Simulation summary

PET-OMAD-S (machine-learned potential) predicts that monoclinic Cd2MgSTe2 (space group Cm) has a lowest optical-branch frequency at the BZ center (negative for an imaginary mode) of 37.19 cm-1, a mean κ_lat (T = 300 K) of 4.016 W m-1 K-1 and a direction-averaged lattice contribution to the thermal conductivity at 300 K with every element isotopically pure of 4.087 W m-1 K-1.
r²SCAN+rVV10 gives rhombohedral Cl6CsNp (space group R-3m) a formation enthalpy of -2.03 eV per atom.
DFT-r2SCAN predicts that LaMgRu2Ge2 (space group P4mm) (remark: metallic, and in good metals electrons carry most of the heat) has an electronic heat conductivity λe at 300 K by the Wiedemann–Franz–Lorenz law of 12 W m-1 K-1, a Pugh ratio (K/G) of 2.01, a longitudinal wave velocity of 4.65 km/s, a transverse sound velocity of 2.55 km/s, a mean acoustic wave velocity of 2.84 km/s, a Debye temperature of 312 K and a κL,min of 0.74 W m-1 K-1.
r²SCAN+rVV10 gives TiGa3(112) (I4/mmm) deposited on YNbO4(010) (C2/c) a d_min (film–substrate) of 2.03 Å and an interfacial dipole shift of 0.43 eV.
r²SCAN+rVV10 predicts that monoclinic Cl3HoNSm (space group C2/m) (remark: 4f levels left out) has a distance to the convex hull of 10 meV per atom and a crystal density of 5.32 g/cc.
r²SCAN+rVV10 gives non-crystalline Zn0.64In0.22Zr0.14O1.25 (remark: a learned potential made the glass) a harmonic phonon specific heat at 100 K of 0.209 J/g·K, a harmonic phonon specific heat at 150 K of 0.300 J/g·K, a harmonic phonon specific heat at 200 K of 0.368 J/g·K, a harmonic phonon specific heat at 250 K of 0.416 J/g·K, a harmonic phonon specific heat at 300 K of 0.450 J/g·K and a harmonic phonon specific heat at 400 K of 0.492 J/g·K.
PBEsol+SOC gives the (110) surface of CmO2 (space group Fm-3m) (9.5 Å film) a total magnetic moment per atom of 1.87 μB/atom.
DFT-r2SCAN predicts that monoclinic Ga2Ni5Pt2 (space group C2/m) has an electric field gradient Vzz at Ga of -1.61 ×10²¹ V/m², a Ga-site field-gradient asymmetry parameter of 0.23, a magnitude of e²qQ/h at the Ga site of 6.64 MHz and a highest Ga NQR frequency of 3.35 MHz.
DFT-r2SCAN gives swedenborgite Be4NaO7Sb (at 300 kelvin) a cubic anharmonic force as a percentage of the harmonic force at classical thermal displacements of 12, a percentage contribution of four-phonon processes to the scattering of heat-carrying phonons of 18 and a percentage contribution of tunneling to thermal conductivity of 2.
r²SCAN with HSE06 band edges predicts that a Na_Ga center in monoclinic Ga2Na8O7 (space group P2_1/c) (Wyckoff position 4e at (0.19, 0.72, 0.15)) (remark: further charges may be stable) has an acceptor ionization energy (1-/0) of 1.40 eV, a trap depth Ec − Et (1-/0) of 2.58 eV, a trap level Et − Ev (2-/1-) of 2.35 eV and a trap depth Ec − Et (2-/1-) of 1.63 eV.
DFT-r2SCAN gives cubic GeO5Sr3 (space group P-43m) a bulk modulus B0 of 90 GPa.
HISS gives orthorhombic B15Na (space group Imma) (based on the r2SCAN crystal structure) a calculated minimum vertical gap between the valence and conduction bands of 0.80 eV.
DFT-HSE06 predicts that the (11-20) surface of trigonal CdMg2Se4Zn (space group P3m1) (film thickness 4.2 Å) has a calculated minimum direct energy gap of 3.663 eV.
SevenNet-l3i5 (machine-learned potential) predicts that orthorhombic AlCd2NO2 (space group Cmc2_1) (remark: without LO-TO splitting) has a highest-frequency Γ mode without LO–TO splitting of 741 cm-1.
r²SCAN+rVV10 with HSE06 band edges predicts that MoS2 on ZrSe2 (remark: this method failed a lab check: barrier for holes) has a band offset VBM(bottom layer) − VBM(top layer) of 0.266 eV.
DFT-r2SCAN gives Na2TeO4 (space group Pbcn) a phonon contribution to the Helmholtz free energy (T = 50 K) of 65 meV per atom, a phonon contribution to the Helmholtz free energy (T = 100 K) of 63 meV per atom, a phonon contribution to the Helmholtz free energy (T = 200 K) of 53 meV per atom, a phonon contribution to the Helmholtz free energy (T = 298 K) of 36 meV per atom, a phonon contribution to the Helmholtz free energy (T = 600 K) of -54 meV per atom and a phonon contribution to the Helmholtz free energy (T = 1000 K) of -229 meV per atom.